Computed values

r²SCAN+rVV10 run on Cs2Zn3GeP4 (C222) finished: n-type DOS effective mass = 0.52 m0, conduction-band effective DOS at 300 K = 9.4e+18 cm^-3, splitting between the lowest and second-lowest conduction bands = 1.23 eV, hole effective mass mp* = 0.62 m0, mh* (DOS) = 1.5 m0, effective density of states in the valence band at 300 K = 4.5e+19 cm^-3